Computed values

## CuO2F3 (space group P2/m, #10)
r2SCAN+rVV10 results
bulk modulus K: 38 GPa

## Bi2Rb3Cl6F3 (space group P-3m1, #164)
r2SCAN+rVV10 results
electron effective mass for density of states calculations: 0.69 m_0
effective conduction band density of states (300 K): 1.4e+19 per cm³
spacing of the two lowest CBs: 0.73 eV
m_h*: 1.4 m_0
effective hole mass for density of states calculations: 2.5 m_0
effective density of states in the valence band at 300 K: 1e+20 per cm³

## NiTi3 (space group P4/mmm, #123)
LDA+SOC results
mean density of states in a window of roughly ±0.2 eV centred on E_F: 1.061 states/eV per atom
⟨v_F⟩: 2.413 10⁵ m/s

## Zn2Au5Ca (space group Immm, #71)
r2SCAN meta-GGA results
unscreened free-electron (Drude) plasma energy: 5.67 eV
lowest unscreened intraband plasma energy over electric-field directions: 4.69 eV
plasmonic FOM (−Re ε/Im ε) at 633 nm: 1.2
opaque-surface solar absorptance α_sol: 25 %
luminous transmittance of a 10 nm thick film: 32 %
hyperbolic bandwidth: 0.00 eV